orthorhombic La2CuGe3 (space group Fmmm, no. 69); r2SCAN; cell volume V: 1085 Å³; number of atoms in the cell: 48
fcc titanium; WC; unit-cell volume (4 atoms): 66.68 Å³
tetragonal NaAgCl2 (space group P4/mmm, no. 123); MACE-MPA-0+D3(BJ) (machine-learned potential); volume of the conventional unit cell: 85.52 Å³; number of formula units Z: 1
orthorhombic LiSr2AgP2 (space group Pmma, no. 51); PBEsol; unit-cell volume: 264.6 Å³; number of formula units Z: 2; volume per atom: 22.05 Å³
hexagonal ThAgSi (space group P6_3/mmc, no. 194); r2SCAN; unit-cell volume: 134.2 Å³; number of atoms in the cell: 6
Tl (space group P63/mmc); r2SCAN+D4; cell volume: 59.16 Å³; number of atoms in the cell: 2; volume per atom: 29.58 Å³
cubic Li2MgCl4 (space group Fd-3m, no. 227); r2SCAN; cell volume (Z = 8): 1146 Å³; volume per atom: 20.46 Å³
NiAs-type IrSb; LDA; cell volume V (Z = 2): 77.07 Å³; volume per atom: 19.27 Å³